DFT results

Tl3VSb3Se8 (R-3m) was studied in r2SCAN+rVV10, where its enthalpy of formation equals -0.46 eV/atom.

Within BEEF-vdW, Zn2CrS4 (P1) (remark: not the ground state) is found to have a highest spin moment of any atom of 1.092 μB.

Within r2SCAN, KTaB2O6 (Pmn21) is found to have an electric field gradient (EFG) Vzz at potassium nuclei of 1.21 ×10²¹ V/m², a ηQ(K) of 0.26, a magnitude of e²qQ/h at the K site of 1.76 MHz, a highest-frequency K NQR line of 0.889 MHz, an electric field gradient (EFG) Vzz at tantalum nuclei of -15.7 ×10²¹ V/m² and a ηQ(Ta) of 0.29.

Within r2SCAN, Sr2Ca6PtAg (Fm-3m) is found to have an optical dielectric constant (real part, 633 nm) of -7.5 and an Im(ε) at 633 nm of 7.8.

Within r2SCAN+U shifted to the HSE06 gap, CaMnTi8(PO4)12 (R-3) is found to have a zero-frequency electronic refractive index of 1.82, an ε∞ of 3.31, an index of refraction at 589 nm of 1.87, a static electronic birefringence of 0.002, a Δn(589 nm) of 0.004 and an Abbe's number of 23.

LuSe2 (Pma2) was studied in PET-OMAD-S (machine-learned potential), where its enthalpy of formation equals -1.33 eV/atom.

The H_{i} defect in Hg6Si2O7 (C2/m) was studied in DD-RSH-CAM (remark: further charges may be stable), where its transition level (−/+) above Ev equals 2.45 eV and its transition level (−/+) below Ec equals 0.34 eV.

Within MS0, TiIrGe (Pnma) (remark: doubtful: it includes the strain energy of another functional's geometry) is found to have an enthalpy of formation of -0.82 eV/atom.

Within HSE06 + spin-orbit coupling, TlCu3Se2 (C2/m) is found to have an undoped electrical conductivity over relaxation time along the best-conducting direction at 300 K of 2.9e-05 ×10¹⁸ per Ω m s, an undoped electrical conductivity over relaxation time along the best-conducting direction at 600 K of 0.035 ×10¹⁸ per Ω m s, an undoped electrical conductivity over relaxation time along the best-conducting direction at 900 K of 0.47 ×10¹⁸ per Ω m s, an undoped σ/τ along the second-best conducting axis at 300 K of 1.4e-05 ×10¹⁸ per Ω m s, an undoped σ/τ along the second-best conducting axis at 600 K of 0.018 ×10¹⁸ per Ω m s and an undoped σ/τ along the second-best conducting axis at 900 K of 0.24 ×10¹⁸ per Ω m s.

Within r2SCAN, a (110)-oriented surface of Ca2ZnN2 (I4/mmm) is found to have an E_surf of 0.69 J/m^2.

Sr2Ca2Ga3GeN4 (Pm) was studied in LDA, where its average DOS within approximately ±0.4 eV of the Fermi level equals 0.172 states/eV per atom.

MoAl3 (C2/m) was studied in r2SCAN, where its C44 equals 128 GPa, its C55 equals 94.3 GPa, its C66 equals 132 GPa, its C15 equals 2.0 GPa, its C25 equals -1.3 GPa and its C35 equals -23.0 GPa.

Within r2SCAN, from the Fermi surface, UNiIr2 (P4/mmm) is found to have a ⟨ωp⟩ of 3.20 eV.

RbTl2USe4 (P2/m) was studied in r2SCAN+rVV10, where its absolute local spin moment on U including SOC equals 1.29 μB.

Within HSE06, the N_{O} defect in Sr2ZnO3 (Pnma) (site 4c at 0.02 0.25 0.4) is found to have a donor level (0/+) above Ev of 0.70 eV, a donor level (0/+) below Ec of 3.59 eV, an acceptor level (−/0) above Ev of 2.17 eV and an acceptor level (−/0) below Ec of 2.12 eV.

Within r2SCAN, BaNi3Zn2 (P6/mmm) is found to have a G of 44.9 GPa, an E of 116 GPa, a Poisson's ratio ν of 0.30, a density of 7.59 g/cm³, an inverse volume compressibility of 94.1 GPa and an elastic anisotropy index Aᵁ of 0.06.